DFT results

Within r2SCAN+U, K2MgPu3O12 (space group P-1) is found to have a Pu–O nearest-neighbor distance of 1.83 Å, a Mg–O nearest-neighbor distance of 2.03 Å and a K–O nearest-neighbor distance of 2.87 Å.

tetragonal Ga2IrRhY (space group I-4m2) was studied in r2SCAN meta-GGA, where its Ir–Ga nearest-neighbor distance equals 2.45 Å, its Rh–Ga nearest-neighbor distance equals 2.45 Å and its Y–Ga nearest-neighbor distance equals 3.24 Å.